DFT results

With N12, we obtain for Ta2Pt (space group I4/mmm) a unit cell volume (6 atoms) of 99.87 Å³.
With PET-MAD-S 1.6 (machine-learned potential), we obtain for Al2Se3 (space group I41md) a volume of the unit cell of 557.2 Å³ and a number of formula units Z of 4.